Sr$_{3}$LaAl$_{8}$ (space group P3m1) by r²SCAN => ε$_{1}$ at 633 nm -4.9, imaginary part of the relative permittivity at 633 nm 19
Ag$_{3}$Zn$_{2}$In$_{2}$ (space group P$\bar{1}$) by r²SCAN => ε$_{1}$ at 633 nm -24, imaginary part of the relative permittivity at 633 nm 24
TiRh$_{5}$In$_{4}$ (space group P4/mmm) by r²SCAN => ε$_{1}$ at 633 nm 3.4, imaginary part of the relative permittivity at 633 nm 17
ScMgPdSn (space group F$\bar{4}$3m) by r²SCAN => ε$_{1}$ at 633 nm -2.4, imaginary part of the relative permittivity at 633 nm 9.5
MgFeGe (space group P4/nmm) by r²SCAN => ε$_{1}$ at 633 nm -0.68, imaginary part of the relative permittivity at 633 nm 11
B2 CaCd (space group Pm-3m) by r²SCAN => ε$_{1}$ at 633 nm 0.60, imaginary part of the relative permittivity at 633 nm 6.5
TiPt$_{7}$Si$_{2}$ (space group I4/mmm) by r²SCAN => ε$_{1}$ at 633 nm 6.2, imaginary part of the relative permittivity at 633 nm 36
Pd$_{2}$Pt$_{6}$In (space group C2/m) by r²SCAN => ε$_{1}$ at 633 nm -16, imaginary part of the relative permittivity at 633 nm 20
CaRu$_{2}$GeSi (space group I4mm) by r²SCAN => ε$_{1}$ at 633 nm 2.9, imaginary part of the relative permittivity at 633 nm 15
Ca$_{5}$Zn$_{4}$Al (space group P4/mmm) by r²SCAN => ε$_{1}$ at 633 nm -2.1, imaginary part of the relative permittivity at 633 nm 10
SrNb$_{3}$Se$_{6}$ (space group P6$_{3}$/mcm) by r2SCAN+rVV10 => ε$_{1}$ at 633 nm 15, imaginary part of the relative permittivity at 633 nm 5.4
AgAu$_{7}$In$_{2}$Sb$_{2}$ (space group C2/m) by r²SCAN => ε$_{1}$ at 633 nm -22, imaginary part of the relative permittivity at 633 nm 15
CoNi3 (space group Pmm2) by r²SCAN => ε$_{1}$ at 633 nm -17, imaginary part of the relative permittivity at 633 nm 28
V$_{3}$SiC (space group Pnma) by r²SCAN => ε$_{1}$ at 633 nm 1.2, imaginary part of the relative permittivity at 633 nm 23
BaAu$_{4}$Sn (space group C2/m) by r²SCAN => ε$_{1}$ at 633 nm -9.2, imaginary part of the relative permittivity at 633 nm 18
Ba3Ag2Au (space group Cmmm) by r²SCAN => ε$_{1}$ at 633 nm 2.6, imaginary part of the relative permittivity at 633 nm 5.2
MgAg3Ga2 (space group Cmmm) by r²SCAN => ε$_{1}$ at 633 nm -19, imaginary part of the relative permittivity at 633 nm 19
ScCo$_{3}$Ge$_{2}$ (space group P6/mmm) by r²SCAN => ε$_{1}$ at 633 nm -3.1, imaginary part of the relative permittivity at 633 nm 20
Ca$_{2}$YGa$_{8}$ (space group Immm) by r²SCAN => ε$_{1}$ at 633 nm 3.0, imaginary part of the relative permittivity at 633 nm 24
Ag$_{15}$ZnIn$_{4}$ (space group P4/mmm) by r²SCAN => ε$_{1}$ at 633 nm -20, imaginary part of the relative permittivity at 633 nm 7.9
WMo$_{5}$ (space group Cmmm) by r²SCAN => ε$_{1}$ at 633 nm 3.9, imaginary part of the relative permittivity at 633 nm 31
Ba$_{2}$CaAg$_{6}$ (space group P6/mmm) by r²SCAN => ε$_{1}$ at 633 nm -8.9, imaginary part of the relative permittivity at 633 nm 13
Au$_{5}$In$_{6}$ (space group C2/m) by r²SCAN => ε$_{1}$ at 633 nm -23, imaginary part of the relative permittivity at 633 nm 18
fluorite-type LuH$_{2}$ (space group Fm$\bar{3}$m) by r²SCAN => ε$_{1}$ at 633 nm 1.6, imaginary part of the relative permittivity at 633 nm 0.37
Sc4Rh3Al16 (space group P4/mmm) by r²SCAN => ε$_{1}$ at 633 nm 2.1, imaginary part of the relative permittivity at 633 nm 24
Ca$_{3}$Cu$_{6}$Ga$_{2}$ (space group Im$\bar{3}$m) by r²SCAN => ε$_{1}$ at 633 nm -7.4, imaginary part of the relative permittivity at 633 nm 13
Pd$_{8}$AuSb$_{2}$ (space group C2/m) by r²SCAN => ε$_{1}$ at 633 nm -5.8, imaginary part of the relative permittivity at 633 nm 17
Ca$_{3}$In$_{2}$Sn (space group Cmmm) by r²SCAN => ε$_{1}$ at 633 nm -11, imaginary part of the relative permittivity at 633 nm 12
La$_{3}$Pd$_{2}$Al$_{4}$ (space group C2/m) by r²SCAN => ε$_{1}$ at 633 nm -2.7, imaginary part of the relative permittivity at 633 nm 21
TaV$_{8}$W$_{3}$ (space group P3m1) by r²SCAN => ε$_{1}$ at 633 nm 9.4, imaginary part of the relative permittivity at 633 nm 37
CaMg$_{2}$ (space group Fd$\bar{3}$m) by r²SCAN => ε$_{1}$ at 633 nm -15, imaginary part of the relative permittivity at 633 nm 4.6
NiSbO$_{4}$ (space group I4$_{1}$md) by r2SCAN+U => ε$_{1}$ at 633 nm -0.61, imaginary part of the relative permittivity at 633 nm 3.5